Computed values

BaPbWO5 (C2/m); r2SCAN; ρ_calc: 7.19 g/cm3; formation energy with respect to competing phases: 66 meV per atom; cohesive energy: 5.78 eV per atom
Hf3CuAu2In3 (P-4m2); r2SCAN; ρ_calc: 11.57 g/cm3; formation energy with respect to competing phases: 22 meV per atom; cohesive energy: 4.52 eV per atom; density of states at the Fermi level: 0.023 per eV per atom
CoTiVS4 (Cm); r2SCAN; ρ_calc: 4.12 g/cm3; formation energy with respect to competing phases: 41 meV per atom; cohesive energy: 4.86 eV per atom; density of states at the Fermi level: 0.16 per eV per atom
NaInS2 (P2/m); r2SCAN+rVV10; ρ_calc: 4.10 g/cm3; formation energy with respect to competing phases: 40 meV per atom; cohesive energy: 3.56 eV per atom
InHfS2 (R-3m); r2SCAN; ρ_calc: 6.17 g/cm3; formation energy with respect to competing phases: 79 meV per atom; cohesive energy: 4.94 eV per atom; density of states at the Fermi level: 0.46 per eV per atom
Er2NiSn6 (Cmmm); r2SCAN; ρ_calc: 8.58 g/cm3; density of states at the Fermi level: 0.295 per eV per atom
ThMn6Sn6 (Immm); r2SCAN+rVV10; ρ_calc: 8.24 g/cm3; formation energy with respect to competing phases: 17 meV per atom; cohesive energy: 3.88 eV per atom; density of states at the Fermi level: 0.82 per eV per atom
antimony trifluoride (R3m); r2SCAN+D3; ρ_calc: 4.56 g/cm3; formation energy with respect to competing phases: 7 meV per atom; vs experimental value: SbF3 (Ama2): density 4.38 g/cm³ (288 to 298 K)
Fe2VAl (Fm-3m); r2SCAN; ρ_calc: 6.96 g/cm3; formation energy with respect to competing phases: -49 meV per atom; cohesive energy: 4.66 eV per atom
UPSe (P4/nmm); PBE; ρ_calc: 9.20 g/cm3; formation energy with respect to competing phases: 29 meV per atom; cohesive energy: 5.12 eV per atom; density of states at the Fermi level: 2.05 per eV per atom
W3Ru4B3 (P63mc); r2SCAN; ρ_calc: 13.75 g/cm3; formation energy with respect to competing phases: 8 meV per atom; cohesive energy: 7.00 eV per atom; density of states at the Fermi level: 0.60 per eV per atom
LuZnSn2 (P4/nmm); r2SCAN; ρ_calc: 8.92 g/cm3; formation energy with respect to competing phases: 33 meV per atom; cohesive energy: 3.46 eV per atom; density of states at the Fermi level: 0.40 per eV per atom
KTl2FeF6 (C2/m); r2SCAN+U; ρ_calc: 5.91 g/cm3; formation energy with respect to competing phases: -5 meV per atom
UReOs (Cmcm); r2SCAN; ρ_calc: 18.76 g/cm3; cohesive energy: 7.16 eV per atom; density of states at the Fermi level: 1.22 per eV per atom
SnI2F2 (C2/m); r2SCAN+rVV10; ρ_calc: 4.95 g/cm3; formation energy with respect to competing phases: -15 meV per atom; cohesive energy: 3.19 eV per atom
Li2NiGa (F-43m); r2SCAN; ρ_calc: 4.77 g/cm3; formation energy with respect to competing phases: 16 meV per atom; cohesive energy: 2.92 eV per atom; density of states at the Fermi level: 0.43 per eV per atom
YRu2As2 (I4/mmm); r2SCAN; ρ_calc: 8.39 g/cm3; formation energy with respect to competing phases: 75 meV per atom; cohesive energy: 5.28 eV per atom; density of states at the Fermi level: 0.41 per eV per atom
cobalt arsenide (Pnma); r2SCAN+rVV10; ρ_calc: 8.50 g/cm3; formation energy with respect to competing phases: 11 meV per atom; cohesive energy: 4.24 eV per atom; density of states at the Fermi level: 0.35 per eV per atom; vs experimental value: density 8.22 g/cm³ (300 K)
Ca2Ni5O8 (C2/m); r2SCAN+U; ρ_calc: 5.16 g/cm3; formation energy with respect to competing phases: 64 meV per atom
Li4NbS2Cl3 (P63/mmc); r2SCAN+rVV10; ρ_calc: 3.07 g/cm3; formation energy with respect to competing phases: 17 meV per atom; cohesive energy: 4.20 eV per atom
LiPtIn2 (Fm-3m); r2SCAN; ρ_calc: 10.24 g/cm3; cohesive energy: 3.61 eV per atom; density of states at the Fermi level: 0.23 per eV per atom
PbGe2 (I41/amd); r2SCAN; ρ_calc: 6.78 g/cm3; formation energy with respect to competing phases: 207 meV per atom; cohesive energy: 3.32 eV per atom; density of states at the Fermi level: 0.13 per eV per atom
Ru2O5 (C2/c); r2SCAN+rVV10; ρ_calc: 6.41 g/cm3; formation energy with respect to competing phases: -7 meV per atom; cohesive energy: 5.02 eV per atom; density of states at the Fermi level: 0.06 per eV per atom
RbMo2Br4Cl3 (P2/c); r2SCAN+rVV10; ρ_calc: 4.23 g/cm3; formation energy with respect to competing phases: 21 meV per atom; cohesive energy: 3.49 eV per atom